DFT results

When CsKPdH6 in F-43m is calculated with LAK, the unit cell volume (Z = 4) is 654.1 Å³.

When BaPt2Al2 in I4/mmm is calculated with r2SCAN+SOC, the conventional cell volume (Z = 2) is 214.6 Å³.

When orthorhombic tridymite (SiO2) in C2221 is calculated with revPBE+D3(BJ), the volume of the conventional unit cell is 310.7 Å³, the number of atoms in the cell is 24 and the volume per atom is 12.95 Å³.

We ran DFT-r2SCAN on Hf3Zr3N2 in R32 and found that its unit cell volume (hexagonal axes) is 425.8 Å³ and its number of atoms in the cell is 24.

When Na2Ru3O8 in C2/m is calculated with DFT-r2SCAN, the unit cell volume (Z = 2) is 327.6 Å³.

We ran DFT-PBE on CaSi2 in I41/amd and found that its conventional cell volume (Z = 4) is 249.0 Å³.

We ran B1WC on CdIn2GeSb4 in I-42m and found that its volume of the conventional unit cell is 516.6 Å³ and its number of atoms in the cell is 16.

When Li2V2SeS5 in P1 is calculated with DFT-PBEsol (remark: doubtful: it relaxed to a cell whose proportions differ from the given one's by over 8%), the volume of the conventional unit cell is 215.0 Å³, the number of formula units Z is 1 and the volume per atom is 21.50 Å³.

When W4Mo3 in R3m is calculated with DFT-HSE06, the volume of the conventional unit cell (hexagonal axes, Z = 3) is 328.7 Å³.

We ran DFT-PBEsol on TaAg2Cu in P4/mmm and found that its unit cell volume (Z = 1) is 61.72 Å³.

When Fe5Co4Si3 in Imm2 is calculated with DFT-HSE06, the conventional cell volume (Z = 2) is 272.6 Å³.

When Hf2VN4 in P4/nmm is calculated with DFT-r2SCAN, the conventional cell volume (14 atoms) is 165.8 Å³.